Computed values

amorphous Al$_{0.25}$Hf$_{0.125}$O$_{0.625}$, Ca$_{Hf}$ center, average over sites by HSE06 (remark: this method failed its lab check; a learned potential made the glass) => acceptor level (0/-1) above E$_v$ 1.91 eV, acceptor level (0/-1) below E$_c$ 3.82 eV, double acceptor level (-1/-2) above E$_v$ 1.31 eV, double acceptor level (-1/-2) below E$_c$ 4.42 eV, transition level (0/-2) above E$_v$ 1.61 eV, transition level (0/-2) below E$_c$ 4.12 eV
(0001) Ta$_4$C$_3$ surface [#160], outermost layer Ta, subsurface C, Ta and C by r2SCAN => work function φ 4.9 eV
Fd-3m ScNi2(100) on P21/c ZrO2(11-1) by r2SCAN+rVV10 => shortest nearest-neighbor distance across the interface 1.86 angstrom, interface dipole 0.58 eV
scheelite-type BaWO4 [I41/a], holes by HSE06+SOC => Seebeck coefficient at 300 K and a carrier concentration of 1e+18 cm⁻³ 730 μV K⁻¹, Seebeck coefficient at 300 K and a carrier concentration of 1e+19 cm⁻³ 533 μV K⁻¹, Seebeck coefficient at 300 K and a carrier concentration of 1e+20 cm⁻³ 340 μV K⁻¹, Seebeck coefficient at 300 K and a carrier concentration of 1e+21 cm⁻³ 173 μV K⁻¹
Cu$_5$Ni [#123] by r2SCAN => lowest ω$_{opt}$(Γ) (< 0 if imaginary) 94.82 cm-1
P63/mmc CaIn2P2(0001) on P-3m1 La2O3(0001) by r2SCAN+rVV10 with HSE06 band edges => valence band offset (CaIn$_2$P$_2$ relative to La$_2$O$_3$) 2.53 eV, conduction band offset (CaIn$_2$P$_2$ relative to La$_2$O$_3$) -1.60 eV
Ni$_4$Al$_3$Si [#146] by r2SCAN => electric field gradient V$_{zz}$ at Al -1.74 ×10²¹ V/m², Al-site field-gradient asymmetry parameter 0.26, Al quadrupolar coupling magnitude 6.16 MHz, maximum aluminum nuclear quadrupole resonance (NQR) frequency 1.82 MHz, electric field gradient V$_{zz}$ at Si -3.18 ×10²¹ V/m², Si-site field-gradient asymmetry parameter 0.00
amorphous Lu$_2$O$_3$-doped HfO$_2$ (9.3 mol% Lu$_2$O$_3$) by r2SCAN+rVV10 (remark: a learned potential made the glass) => harmonic c$_V$ at 500 K 0.313 J/(g K), harmonic c$_V$ at 600 K 0.323 J/(g K)
Nb$_2$VSe$_2$S$_4$ [#156] by r2SCAN+SOC => orbital contribution to the V magnetic moment with spins oriented along the c axis -0.009 μ_B
ordered Mg$_{0.5}$Hg$_{0.5}$S [#166] by r2SCAN+D3(BJ) (remark: without LO-TO splitting) => ω$_{max}$(Γ) 396 cm-1
pyrite-type MgO$_2$, V$_{Mg}$ center by r2SCAN with HSE06 band edges (remark: further charges may be stable) => ZPL (e⁻ capture at q = -1) 3.88 eV, reorganisation energy λ for electron capture by a centre of charge -1 0.55 eV, mean phonon energy ħω for electron capture at q = -1 81 meV, Huang–Rhys factor (lower bound) for electron capture in the -1 charge state 6.8, classical barrier for nonradiative electron capture in the -1 charge state 5.08 eV, peak emission energy E$_{em}$ for electron capture at charge -1 (if radiative) 3.34 eV
PdAgZn2 [Fm-3m] by PET-OMAD-S (machine-learned potential) => lowest ω$_{opt}$(Γ) (< 0 if imaginary) 122.5 cm-1
CoTi(PO$_4$)$_2$ [#2] by r2SCAN+U and HSE06 => static dielectric constant κ 10
SrCa$_2$TeO$_6$ [#14] by r2SCAN => electron density-of-states effective mass 0.52 mₑ, effective density of states at the conduction band edge at 300 K 9.3e+18 cm⁻³, splitting between the lowest and second-lowest conduction bands 0.19 eV, hole effective mass 4.1 mₑ, m$_h$* (DOS) 4.6 mₑ, effective density of states at the valence band edge at 300 K 2.5e+20 cm⁻³
La$_2$Co$_2$AlC [#71] by r2SCAN => magnetic moment 0.0 μ_B/atom
Fe5Ge [Cmmm] by r2SCAN => interband ε$_2$ at 0.5 eV 67, interband ε$_2$ at 0.75 eV 52, interband ε$_2$ at 1 eV 36, interband ε$_2$ at 1.25 eV 26, interband ε$_2$ at 1.5 eV 23, interband ε$_2$ at 2 eV 17
ScTiIrO6 [P-31c] by r2SCAN => electric field gradient V$_{zz}$ at Sc -1.00 ×10²¹ V/m², Sc-site field-gradient asymmetry parameter 0.00, Sc quadrupolar coupling magnitude 5.31 MHz, maximum scandium nuclear quadrupole resonance (NQR) frequency 1.14 MHz, electric field gradient V$_{zz}$ at Ti 0.87 ×10²¹ V/m², Ti-site field-gradient asymmetry parameter 0.00
InSbSe [#8] by r2SCAN and r2SCAN+rVV10 => RI for light linearly polarised in the direction θ = 29° (from z), φ = 180° (from x) 2.605, RI for light linearly polarised in the direction θ = 61° (from z), φ = 0° (from x) 2.728, refractive index for light polarized along the b axis 2.977
RhTeCl [#12] by r2SCAN+rVV10 => 46 component of the elastic stiffness tensor in Voigt notation -4.5 GPa
LiPaO$_3$ [#161] by HSE06 => calculated minimum direct energy gap 5.25 eV
brannerite-type CuV2O6 [C2/m], Cu 2p core level, reference: copper, in space group 225 by r2SCAN (remark: Divalent Cu's line probably comes out about 2 eV too low, so even the shift's sign may be wrong) => initial-state term of the binding energy shift ΔE$_B$ -0.69 eV
Hg$_3$Zn$_3$Se$_5$Te [#156] by r2SCAN => isotropic shear modulus μ (Hill approximation) 18.38 GPa, Young's modulus (Voigt–Reuss–Hill average) 49.41 GPa, elastic stiffness constant C$_{11}$ 75.42 GPa, elastic stiffness constant C$_{12}$ 41.18 GPa, elastic stiffness constant C$_{13}$ 35.64 GPa
LaCuO$_3$ [#167], V$_{La}^{0}$ center, lanthanum chemical potential at its upper limit by r2SCAN => formation enthalpy 12.3 eV
YAg3Sc2Se6 [C2/m] by r2SCAN shifted to the HSE06 gap => static refractive index n(0) 2.82, ε$_∞$ 7.94, index of refraction n for 589 nm light 3.14, Δn(λ → ∞) 0.108, 589 nm birefringence 0.200, threshold energy for direct absorption of 1 per micrometer 2.58 eV